Simulation summary

La<sub>2</sub>Mg<sub>4</sub>CoPd (space group Amm2, orthorhombic) by DFT-r2SCAN -> conventional cell volume 377.1 Å³, number of atoms in the cell 16
AlNb<sub>4</sub> (space group C2/m, monoclinic) by DFT-PBEsol -> conventional cell volume 172.0 Å³, number of formula units Z 2
Pt<sub>3</sub>Hg<sub>5</sub> (space group Cmmm, orthorhombic) by r2SCAN-L -> conventional cell volume (16 atoms) 310.8 Å³
Lu<sub>2</sub>HfIn<sub>5</sub> (space group Cmmm, orthorhombic) by DFT-r2SCAN -> conventional cell volume 372.9 Å³, number of atoms in the cell 16, volume per atom 23.31 Å³
WMo<sub>2</sub>N<sub>3</sub> (space group P-3m1, trigonal) by DFT-r2SCAN -> conventional cell volume 120.6 Å³, number of atoms in the cell 12
Fr<sub>2</sub>CuCl<sub>5</sub> (space group P4/mmm, tetragonal) by DFT-PBEsol -> conventional cell volume 260.1 Å³, number of formula units Z 1
NbPtSi<sub>2</sub> (space group P4/nmm, tetragonal) by DFT-r2SCAN -> conventional cell volume (Z = 2) 122.4 Å³
MnAlSi<sub>2</sub> (space group Cmmm, orthorhombic) by DFT-r2SCAN -> conventional cell volume (Z = 2) 117.8 Å³, volume per atom 14.73 Å³